DFT results

At the r2SCAN+U level, CsFePO4·6H2O [#1] shows a field gradient Vzz (Cs) of -2.02 ×10²¹ V/m², a field gradient's asymmetry (Cs) of 0.27, a quadrupole coupling size (Cs) of 0.167 MHz, a highest NQR line (Cs) of 0.036 MHz, a field gradient Vzz (Fe) of 20.2 ×10²¹ V/m² and a field gradient's asymmetry (Fe) of 0.05.

According to r2SCAN+rVV10, NaTlCa2Cl8 [#10] has a field gradient Vzz (Na) of 0.52 ×10²¹ V/m², a field gradient's asymmetry (Na) of 0.86, a quadrupole coupling size (Na) of 1.32 MHz, a highest NQR line (Na) of 0.736 MHz, a field gradient Vzz (Tl) of 14.1 ×10²¹ V/m² and a field gradient's asymmetry (Tl) of 0.27.

At the r²SCAN level, Sr3NiSn3 [#12] shows a field gradient Vzz (Ni) of 1.57 ×10²¹ V/m², a field gradient's asymmetry (Ni) of 0.18, a quadrupole coupling size (Ni) of 6.15 MHz and a highest NQR line (Ni) of 3.09 MHz.

According to r2SCAN+rVV10, Y2Bi [Pnma] has a field gradient Vzz (Bi) of 20.8 ×10²¹ V/m², a field gradient's asymmetry (Bi) of 0.15, a quadrupole coupling size (Bi) of 212 MHz and a highest NQR line (Bi) of 35.3 MHz.

At the r²SCAN level, ZrAu2Al2 [#129] shows a field gradient Vzz (Zr) of 5.99 ×10²¹ V/m², a field gradient's asymmetry (Zr) of 0.00, a quadrupole coupling size (Zr) of 25.5 MHz and a highest NQR line (Zr) of 7.64 MHz.

According to r2SCAN+U, TlMnCr2O8 [#12] has a field gradient Vzz (Cr) of -1.25 ×10²¹ V/m², a field gradient's asymmetry (Cr) of 0.11, a quadrupole coupling size (Cr) of 4.53 MHz and a highest NQR line (Cr) of 2.27 MHz.

At the r²SCAN level, La2CdO2S2 [P42/nmc] shows a field gradient Vzz (O) of 0.83 ×10²¹ V/m², a field gradient's asymmetry (O) of 0.17, a quadrupole coupling size (O) of 0.511 MHz, a highest NQR line (O) of 0.152 MHz, a field gradient Vzz (S) of -7.10 ×10²¹ V/m² and a field gradient's asymmetry (S) of 0.65.

At the r²SCAN level, LaFeSi [P4/nmm] shows a field gradient Vzz (La) of 3.41 ×10²¹ V/m², a field gradient's asymmetry (La) of 0.12, a quadrupole coupling size (La) of 17.0 MHz, a highest NQR line (La) of 3.64 MHz, a field gradient Vzz (Fe) of 0.76 ×10²¹ V/m² and a field gradient's asymmetry (Fe) of 0.98.